Calculations on Sc5MgZn6 (space group Immm, no. 71) with r2SCAN yield a room-temperature resistivity of 33 μΩ-cm.

With r2SCAN, we obtain for Y3C (space group R-3m, no. 166) a room-temperature resistivity of 151 μΩ-cm.

With r2SCAN, we obtain for Sc2InS (space group R-3m) a room-temperature resistivity of 29 μΩ-cm.

Calculations on hexagonal close-packed Al with r2SCAN yield a room-temperature resistivity of 2 μΩ-cm. As measured, Al (Fm-3m) has a resistivity of 2.65 μΩ cm (bulk metal).

With PBEsol, we obtain for ZrTi2Pd (space group P4/mmm) a room-temperature resistivity of 34 μΩ-cm.

With r2SCAN, we obtain for CaCu (space group Pm-3m, no. 221) (remark: doubtful: two programs disagree under PBEsol) a room-temperature resistivity of 13 μΩ-cm.

Calculations on YTaB4 (space group P6/mmm) with r2SCAN yield a room-temperature resistivity of 8 μΩ-cm.

With PBEsol, we obtain for ordered Hf0.5Zr0.5Zn (space group P4/mmm, no. 123) (remark: doubtful) a room-temperature resistivity of 25 μΩ-cm.

Calculations on LaRh2Zn4 (space group P42/mnm, no. 136) with r2SCAN yield a room-temperature resistivity of 20 μΩ-cm.

Calculations on rock-salt ZrN (uniaxial strain ∥ [111]: +1.5%) with PBEsol yield a room-temperature resistivity of 12 μΩ-cm. In experiments on unstrained ZrN (cubic, Fm-3m), the resistivity is 21.1 μΩ cm.

Calculations on MgScNi4 (space group F-43m, no. 216) with r2SCAN yield a room-temperature resistivity of 12 μΩ-cm.

With r2SCAN, we obtain for skutterudite NiP3 a room-temperature resistivity of 66 μΩ-cm.

Calculations on TiTa5C3 (space group R3, no. 146) with PBEsol yield a room-temperature resistivity of 37 μΩ-cm.

Calculations on ordered Ta0.5Nb0.5B2 (space group Pmma, no. 51) (periodic 2/2 multilayer) with PBEsol yield a room-temperature resistivity of 10 μΩ-cm.

Calculations on Y4Sb3Te (space group Pmmm, no. 47) with r2SCAN yield a room-temperature resistivity of 20 μΩ-cm.

Calculations on SrNiSi3 (space group I4mm, no. 107) with r2SCAN yield a room-temperature resistivity of 20 μΩ-cm.